Simulation summary

- interface of InGaSb (31.25% In) with AlSb (substrate: In0.125Al0.875Sb(001)): HSE06 + SOC conduction-band edge of AlSb above that of In0.3125Ga0.6875Sb 0.690 eV, valence-band edge of In0.3125Ga0.6875Sb above that of AlSb 0.474 eV, computed band gap of In0.3125Ga0.6875Sb 0.299 eV, computed band gap of AlSb 1.46 eV
- Sr2AgAu3Zn4 (P-4m2): DFT (r2SCAN) shear modulus 11.5 GPa, Young's modulus 32.7 GPa, Poisson's coefficient ν 0.42, mass per unit volume 8.86 g/cc, bulk modulus −V(∂P/∂V) 70.3 GPa, elastic anisotropy index Aᵁ 4.9
- La2Ni4GeP3 (P-4m2): DFT (r2SCAN) superconducting gap parameter Δ 0.38 meV, relative spread of SC gap values 130 %, London length λ_L 67 nm, coherence length in the superconducting state 130 nm, γ (with electron-phonon mass enhancement) 21 mJ/(K² mol of formula units), DOS at E_F summed over both spin channels 0.55 per eV per atom
- CaAu2(SO4)4 (C2/m): DFT (r2SCAN) average partial charge on calcium by Bader partitioning 1.76 e, average partial charge on gold by Bader partitioning 1.31 e, average partial charge on sulfur by Bader partitioning 4.05 e, average partial charge on oxygen by Bader partitioning -1.29 e
- CuAlCr4Se8 (F-43m): hybrid DFT (HSE06) ε_inf 9.30, refractive index 3.05, double refraction 0.000, reflectance in the transparent region below the gap 0.256, α_el 50.6 Å³ per formula unit
- Cu6Hg3As4S12 (R3), cobalt replacing arsenic (CoAs), site 9b at 0.17 0.12 0.99: r2SCAN with HSE06 band edges ZPL of the conduction-band-to-defect transition (initial charge state 0) 0.71 eV, reorganisation energy λ for electron capture by a centre of charge 0 0.13 eV, free-to-bound emission peak (radiative electron capture, initial q = 0) 0.58 eV, emission bandwidth at room temperature for electron capture by a center of charge 0 0.20 eV
- Ni5CuGa6 (Cmmm): DFT (r2SCAN) minimum Ni–Ga interatomic distance 2.46 Å, minimum Cu–Ga interatomic distance 2.52 Å
- Zr3C (P-3m1): DFT (r2SCAN) mass per unit volume 6.23 g/cc, cohesion energy 6.65 eV/atom, density of states at the Fermi energy 0.728 per eV per atom
- Ba2TiGeO6 (P4/mmm), on the lattice of Ba2ZrGeO6: DFT (r2SCAN) optical transition energy (median) 7.034 eV
- UMn2Ge2 (I4/mmm): DFT (r2SCAN) Wulff shape elongation 1, area fraction of {001} facets in the Wulff shape 1.6 %
- Nb5Mo (Cmmm): DFT (r2SCAN) single-crystal elastic constant C11 211 GPa, single-crystal elastic constant C12 195 GPa, single-crystal elastic constant C13 156 GPa, single-crystal elastic constant C22 225 GPa, single-crystal elastic constant C23 138 GPa, single-crystal elastic constant C33 269 GPa
- Tl2Zn(H2P2O7)2·2H2O (P-1): DFT (r2SCAN) Fröhlich coupling constant α for electrons 6.01, mean longitudinal optical phonon energy 38 meV
- WC-type tantalum carbide, +3.38% shear strain between [11-20] and [1-100]: DFT (PBEsol) lowest q = 0 optical phonon frequency ν_opt (minus sign if imaginary) 500.6 cm^-1
- Li2AmSiO4 (I-42m): DFT (r2SCAN) E_above_hull 10 meV atom⁻¹, cohesion energy 5.44 eV/atom, mass per unit volume 6.46 g/cc, ΔE_f with SOC -2.736 eV/atom
- V2AlC(0001) on a MnTiO3(0001) substrate: r2SCAN+rVV10 (remark: this method failed a lab check: work of separation) separation work 2.82 J m-2
- SrMg2CrN4 (Pmn21), at 600 K: DFT (r2SCAN) median mean free path (MFP) of heat-conducting phonons 23 nm, median speed of heat-carrying phonons 3.2 km/s, median lifetime of the phonons responsible for heat conduction 6.5 ps